First-principles data

LiMgIn3As4 in P-4m2 by r²SCAN+rVV10 => magnetic moment 0.00 μB/atom
cubic Ru2AlSb in Fm-3m by r²SCAN => states at Fermi level with spin-orbit coupling 0.09 per eV per atom